DFT results

the Sr-Rh-Au-Al compound Sr₂RhAuAl₄ (Amm2) was studied in DFT-r2SCAN, where its interband imaginary permittivity ε″ at 0.5 eV equals 70, its interband imaginary permittivity ε″ at 0.75 eV equals 48, its interband imaginary permittivity ε″ at 1 eV equals 25, its interband imaginary permittivity ε″ at 1.25 eV equals 21, its interband imaginary permittivity ε″ at 1.5 eV equals 15 and its interband imaginary permittivity ε″ at 2 eV equals 9.3. Within DFT-r2SCAN, the Y-Cu-Ga-Sn compound Y₂Cu₄Ga₃Sn (P4̄m2) is found to have an interband imaginary permittivity ε″ at 0.5 eV of 61, an interband imaginary permittivity ε″ at 0.75 eV of 36, an interband imaginary permittivity ε″ at 1 eV of 25, an interband imaginary permittivity ε″ at 1.25 eV of 20, an interband imaginary permittivity ε″ at 1.5 eV of 18 and an interband imaginary permittivity ε″ at 2 eV of 13. ZrVGe (zirconium vanadium germanide) (P4/nmm) was studied in DFT-r2SCAN, where its interband imaginary permittivity ε″ at 0.5 eV equals 40, its interband imaginary permittivity ε″ at 0.75 eV equals 30, its interband imaginary permittivity ε″ at 1 eV equals 28, its interband imaginary permittivity ε″ at 1.25 eV equals 32, its interband imaginary permittivity ε″ at 1.5 eV equals 29 and its interband imaginary permittivity ε″ at 2 eV equals 22. Sr₂Ge₃ (strontium germanide) (Cmcm) was studied in DFT-r2SCAN, where its interband imaginary permittivity ε″ at 0.5 eV equals 19, its interband imaginary permittivity ε″ at 0.75 eV equals 20, its interband imaginary permittivity ε″ at 1 eV equals 19, its interband imaginary permittivity ε″ at 1.25 eV equals 19, its interband imaginary permittivity ε″ at 1.5 eV equals 18 and its interband imaginary permittivity ε″ at 2 eV equals 11. Within DFT-r2SCAN, SrFeCoP₂ (strontium iron cobalt phosphide) (I4̄m2) is found to have an interband imaginary permittivity ε″ at 3 eV of 6.8 and an interband imaginary permittivity ε″ at 5 eV of 8.2. Within DFT-r2SCAN, Ni12GaSb3 (P4/mmm) is found to have an interband imaginary permittivity ε″ at 3 eV of 8.9 and an interband imaginary permittivity ε″ at 5 eV of 8.4. Within DFT-r2SCAN, Zr3ZnN (Cmcm) is found to have an interband imaginary permittivity ε″ at 0.5 eV of 40, an interband imaginary permittivity ε″ at 0.75 eV of 27, an interband imaginary permittivity ε″ at 1 eV of 26, an interband imaginary permittivity ε″ at 1.25 eV of 24, an interband imaginary permittivity ε″ at 1.5 eV of 21 and an interband imaginary permittivity ε″ at 2 eV of 21. Within DFT-r2SCAN, the Ca-Mg-Ag compound Ca₆MgAg (I4/mmm) is found to have an interband imaginary permittivity ε″ at 0.5 eV of 43, an interband imaginary permittivity ε″ at 0.75 eV of 22, an interband imaginary permittivity ε″ at 1 eV of 14, an interband imaginary permittivity ε″ at 1.25 eV of 14, an interband imaginary permittivity ε″ at 1.5 eV of 6.9 and an interband imaginary permittivity ε″ at 2 eV of 3.5. Within DFT-r2SCAN, the Sr-Ir-Sn compound Sr₂Ir₃Sn (R3̄m) is found to have an interband imaginary permittivity ε″ at 0.5 eV of 78, an interband imaginary permittivity ε″ at 0.75 eV of 69, an interband imaginary permittivity ε″ at 1 eV of 47, an interband imaginary permittivity ε″ at 1.25 eV of 38, an interband imaginary permittivity ε″ at 1.5 eV of 32 and an interband imaginary permittivity ε″ at 2 eV of 17. CuPdIrS₄ (copper palladium iridium sulfide) (Imma) was studied in DFT-r2SCAN, where its interband imaginary permittivity ε″ at 0.5 eV equals 18, its interband imaginary permittivity ε″ at 0.75 eV equals 14, its interband imaginary permittivity ε″ at 1 eV equals 13, its interband imaginary permittivity ε″ at 1.25 eV equals 18, its interband imaginary permittivity ε″ at 1.5 eV equals 19 and its interband imaginary permittivity ε″ at 2 eV equals 11. Within DFT-r2SCAN, Sr2Pd6InGe (C2/m) is found to have an interband imaginary permittivity ε″ at 3 eV of 10 and an interband imaginary permittivity ε″ at 5 eV of 3.7. the Mg-Ir-Pd compound Mg₃IrPd₂ (Cmmm) was studied in DFT-r2SCAN, where its interband imaginary permittivity ε″ at 3 eV equals 8.7 and its interband imaginary permittivity ε″ at 5 eV equals 4.9. Within DFT-r2SCAN, the Ba-Au-In-Sn compound Ba₂AuIn₃Sn₄ (P4̄m2) is found to have an interband imaginary permittivity ε″ at 0.5 eV of 46, an interband imaginary permittivity ε″ at 0.75 eV of 25, an interband imaginary permittivity ε″ at 1 eV of 20, an interband imaginary permittivity ε″ at 1.25 eV of 21, an interband imaginary permittivity ε″ at 1.5 eV of 26 and an interband imaginary permittivity ε″ at 2 eV of 22. Within DFT-r2SCAN, V3Se4 (C2/m) is found to have an interband imaginary permittivity ε″ at 0.5 eV of 5.6, an interband imaginary permittivity ε″ at 0.75 eV of 5.3, an interband imaginary permittivity ε″ at 1 eV of 7.2, an interband imaginary permittivity ε″ at 1.25 eV of 11, an interband imaginary permittivity ε″ at 1.5 eV of 9.9 and an interband imaginary permittivity ε″ at 2 eV of 7.5. Sc4PTe2S (P2/m) was studied in DFT-r2SCAN, where its interband imaginary permittivity ε″ at 0.5 eV equals 45, its interband imaginary permittivity ε″ at 0.75 eV equals 15, its interband imaginary permittivity ε″ at 1 eV equals 5.9, its interband imaginary permittivity ε″ at 1.25 eV equals 5.8, its interband imaginary permittivity ε″ at 1.5 eV equals 7.7 and its interband imaginary permittivity ε″ at 2 eV equals 11. Within DFT-r2SCAN, RuSi (ruthenium silicide) (Immm) is found to have an interband imaginary permittivity ε″ at 3 eV of 15 and an interband imaginary permittivity ε″ at 5 eV of 10.